DFT results

According to vdW-DF3-opt1, C3 Ge2 Si4 Sn1 [Cm] has a density of states within about 0.4 eV of the Fermi level of 0.091 states/eV per atom.